Q: What does MACE-MPA-0 (machine-learned potential) give for cubic Sn₃Y?
A: The cell volume V is 105.4 Å³ and the number of atoms in the cell is 4.

Task: estimate the r2SCAN result for BiSrLi (#216).
Answer: cell volume V (Z = 4) 427.2 Å³

Task: estimate the SOGGA result for GaPd₂Zr (#225).
Answer: cell volume V (Z = 4) 256.1 Å³

Q: What does r2SCAN give for OsTaZr (#129)?
A: The cell volume V (6 atoms) is 107.3 Å³.

Task: estimate the PET-OMat-S (machine-learned potential) result for ZnTiN2 (Pna21).
Answer: cell volume V 196.6 Å³, number of formula units Z 4 and volume per atom 12.29 Å³

Task: estimate the optB88-vdW result for lawsonite (CaAl₂Si₂O₇(OH)₂·H₂O) (#63).
Answer: cell volume V (Z = 4) 685.5 Å³ and volume per atom 9.020 Å³

Task: estimate the r2SCAN result for Pd9AuSb2 (P4/mmm).
Answer: cell volume V (12 atoms) 191.9 Å³ and volume per atom 15.99 Å³

Q: What does PET-OMat-S (machine-learned potential) give for Mo₆BaS₈ Chevrel phase?
A: The cell volume V (hexagonal axes, 45 atoms) is 906.8 Å³.

Task: estimate the WC result for AgAuCl₆ (#148).
Answer: cell volume V (hexagonal axes, 24 atoms) 529.2 Å³ and volume per atom 22.05 Å³

Q: What does PBEsol give for GeSn4SiN8 (Pm)?
A: The cell volume V is 206.4 Å³, the number of atoms in the cell is 14 and the volume per atom is 14.74 Å³.

Task: estimate the optB86b-vdW result for PdTeSe (#156).
Answer: cell volume V (Z = 1) 66.27 Å³

Task: estimate the PET-MAD-S 1.6 (machine-learned potential) result for W₄Ge₃Si₅ (#8).
Answer: cell volume V 335.6 Å³ and number of atoms in the cell 24

Task: estimate the PBEsol result for Zn₂SnMgTe₄ (#82).
Answer: cell volume V 526.9 Å³ and number of atoms in the cell 16

Q: What does r2SCAN+rVV10 give for Ru₂CuOI₆ (#12)?
A: The cell volume V is 4637 Å³ and the number of formula units Z is 16.

Q: What does r2SCAN give for OsRuBaO₆ (#10)?
A: The cell volume V is 271.6 Å³, the number of formula units Z is 2 and the volume per atom is 15.09 Å³.

Task: estimate the r2SCAN result for RuZnO₄ (#13).
Answer: cell volume V 127.4 Å³ and number of atoms in the cell 12

Task: estimate the r2SCAN result for InPtRh (#194).
Answer: cell volume V (Z = 2) 97.50 Å³ and volume per atom 16.25 Å³

Task: estimate the r2SCAN+rVV10 result for CrP₂O₇ (#4).
Answer: cell volume V (20 atoms) 242.0 Å³

Task: estimate the PET-OMAD-S (machine-learned potential) result for AlAuZnTe₄ (#82).
Answer: cell volume V (14 atoms) 400.0 Å³ and volume per atom 28.57 Å³

Q: What does PBEsol give for CaGa2S4 (I422)?
A: The cell volume V (Z = 2) is 297.8 Å³.

Task: estimate the r2SCAN result for Sc₃LaO₆ (#44).
Answer: cell volume V 251.8 Å³ and number of atoms in the cell 20

Q: What does r2SCAN give for AmLi₈O₆ (#148)?
A: The cell volume V (hexagonal axes, 45 atoms) is 429.3 Å³.

Task: estimate the SCAN result for In3NAs2 (Immm).
Answer: cell volume V (12 atoms) 232.9 Å³

Task: estimate the r2SCAN result for Nb₂CN (#44).
Answer: cell volume V (Z = 8) 352.5 Å³